Simulation summary

PBEsol, harmonic predicts that the lutetium cadmium titanium oxide Lu2CdTiO6 (R3) has a lowest optical phonon at Γ (negative if imaginary) by PBEsol of 93 cm⁻¹, a highest phonon at Γ without the LO shift by PBEsol of 644 cm⁻¹, a lowest phonon among the waves that double the cell (negative if imaginary) by PBEsol of 63 cm⁻¹, a most imaginary phonon (negative, or 0 if there is none) by PBEsol of 0 cm⁻¹, a top of the phonon spectrum by PBEsol of 676 cm⁻¹ and a mean phonon frequency by PBEsol of 316 cm⁻¹.
PBEsol, harmonic predicts that intermetallic MoZn2 (Fd-3m) (element: Zn) has a lowest optical phonon at Γ (negative if imaginary) by PBEsol of 101 cm⁻¹, a highest phonon at Γ without the LO shift by PBEsol of 376 cm⁻¹, a lowest phonon among the waves that double the cell (negative if imaginary) by PBEsol of 99 cm⁻¹, a most imaginary phonon (negative, or 0 if there is none) by PBEsol of 0 cm⁻¹, a top of the phonon spectrum by PBEsol of 376 cm⁻¹ and a mean phonon frequency by PBEsol of 182 cm⁻¹.